Calculated properties

S8TaV2W in No. 156 | rVV10 | lowest optical-branch frequency at the BZ center (negative for an imaginary mode): 15.99 1/cm
SiCN glass (atomic ratio Si:C:N = 50:17:33, density 2.938 g/cm³) | r2SCAN (remark: a learned potential made the glass) | static relative permittivity: 11.560
AgCe3S7Si in No. 173, temperature: 300 K | r2SCAN | grain-interior phonon thermal conductivity parallel to a at 100 nm grain size: 0.98 W m-1 K-1 | b-axis lattice thermal conductivity of a single 100 nm grain: 0.98 W m-1 K-1 | lattice thermal conductivity along the c axis within a single 100 nm grain: 2.2 W m-1 K-1
Nb2RuTa2 in No. 139 | r2SCAN | principal EFG component V_zz at the Nb site: 5.02 ×10²¹ V/m² | η of the EFG at Nb: 0.00 | magnitude of e²qQ/h at the Nb site: 38.8 MHz | highest Nb NQR frequency: 6.47 MHz | principal EFG component V_zz at the Ru site: -8.31 ×10²¹ V/m² | η of the EFG at Ru: 0.00
Os3Ru3W2 in No. 6 | r2SCAN | E_form: -0.05 eV/atom
PuPt2In7 in I4/mmm | r2SCAN | bulk modulus B: 74 GPa
Ag9Ca2Sn in No. 166 | r2SCAN | distance between nearest silver atoms: 2.78 Å | NN Ca–Ag separation: 3.13 Å | NN Ag–Sn separation: 3.25 Å
R-3m CaCN2(11-20) deposited on F-43m CdS(110) | r2SCAN+rVV10 | separation work: 0.841 J/m² | d_min (film–substrate): 2.34 Å | interface dipole Δ: -1.55 eV
AlCa4Ge3 in No. 25 | r2SCAN | elastic constant C11: 106 GPa | elastic constant C12: 23.1 GPa | elastic constant C13: 25.9 GPa | elastic constant C22: 92.1 GPa | elastic constant C23: 23.4 GPa | elastic constant C33: 94.1 GPa
BiIrO8Y2 in No. 65 | r2SCAN | slope of ln(magnetic moment) vs. ln(volume): 0.26 | bulk modulus under hydrostatic loading: 155 GPa
ordered Cd0.2Zn0.8S0.4Se0.6 in No. 44 | PBEsol | CBM effective mass: 0.11 m0
PON in Cmcm | r2SCAN | magnetic moment per atom: 0.00 μB/atom
O4Sc2Zn in No. 227, Mg replacing Sc, under the most favorable growth conditions for the defect | r2SCAN with HSE06 band edges (remark: further charges may be stable) | defect formation energy of the +1 charge state for E_F at the valence band edge: 1.93 eV | defect formation energy of the 0 charge state for E_F at the valence band edge: 1.65 eV | defect formation energy of the -1 charge state for E_F at the valence band edge: 2.41 eV
Hf5TiZr3 in No. 189 | AM05 | volume per atom: 21.2 Å^3/atom
CoNbO6Rh in No. 102 | r2SCAN+U | principal EFG component V_zz at the Nb site: -0.41 ×10²¹ V/m² | η of the EFG at Nb: 0.54 | magnitude of e²qQ/h at the Nb site: 3.21 MHz | highest Nb NQR frequency: 0.522 MHz
R-3m Ba3P2O8(0001) deposited on R-3c Al2O3(0001) | r2SCAN+rVV10 | separation work: 1.59 J/m² | d_min (film–substrate): 1.86 Å | interface dipole Δ: -2.29 eV
NiO16Pt12 in No. 2 | r2SCAN+U | saturation magnetization: 0.068 T | DOS spin polarization at E_F: -2 %
Fr3EuF6 in R-3m | r2SCAN | principal EFG component V_zz at the F site: 0.60 ×10²¹ V/m² | η of the EFG at F: 0.56
AgInS4Zn2 in No. 121 | r2SCAN | most intense Raman peak: 325 1/cm | percent area of the most intense Raman band: 33 | scattering efficiency of the strongest Raman line: 1000 ×10⁻⁹ per cm per sr | Raman scattering efficiency dS/dΩ summed over all modes: 3000 ×10⁻⁹ per cm per sr | average electronic permittivity ε_el: 5.99
Ge2Ni9W in No. 123 | r2SCAN | imaginary dielectric function ε_2 (interband only) at 3 eV: 17 | imaginary dielectric function ε_2 (interband only) at 5 eV: 8.8
Sc3Au2Hg3 in P-62m | r2SCAN | wavelength of the reflectance dip: 460 nm | reflectance at the dip: 42 %
ThCr2Si2-type BaCo2As2 in I4/mmm | r2SCAN | shear elastic modulus: 43 GPa | Young's modulus (Y): 107 GPa
Mg2HgCdSe4 in I-42m, Hg vacancy | HSE06 (remark: further charges may be stable) | (0/2+) charge transition level above the VBM: 0.69 eV | (0/2+) charge transition level below the CBM: 1.29 eV | (2-/0) charge transition level above the VBM: 0.93 eV | (2-/0) charge transition level below the CBM: 1.05 eV
Br6NaRbTi in No. 149 | r2SCAN with spin–orbit coupling | spin-splitting energy ΔE (VB): 49 meV | CB spin splitting: 0.00 meV
InNi2Ti2 in No. 136 | r2SCAN | mean Bader effective charge Q_B of Ti: 1.36 e | mean Bader effective charge Q_B of Ni: -1.20 e | mean Bader effective charge Q_B of In: -0.33 e
CuDyS2 in No. 62 | r2SCAN | wavenumber of the most intense infrared band: 194 1/cm | maximum IR mode intensity: 525 km/mol | IR intensity summed over all modes: 1471 km/mol | highest LO frequency of the IR-active modes: 369 1/cm
Ag5Ti in No. 189 | r2SCAN | E_form: 0.09 eV/atom
Ge3InLa2Pd4 in No. 115, neutral O interstitial, 30-atom simulation cell, with respect to the elemental phases | BLYP (remark: doubtful: it includes the strain energy of another functional's geometry) | ΔE_f: -2.29 eV
Cl3MoSe in No. 15 | r2SCAN+U+rVV10 and HSE06 | wavenumber of the most intense infrared band: 331 1/cm | maximum IR mode intensity: 184 km/mol | IR intensity summed over all modes: 633 km/mol | highest LO frequency of the IR-active modes: 358 1/cm
O6P2Pb in No. 14, neutral H interstitial, 72-atom simulation cell, with respect to the elemental phases | PET-OMat-S (machine-learned potential) | ΔE_f: -0.09 eV
Al3Na4O24P6Ta in No. 1 | r2SCAN | calculated E_gap: 4.13 eV
ordered Ga0.4Al0.6As in No. 160 | rev-vdW-DF2 | calculated E_gap: 1.00 eV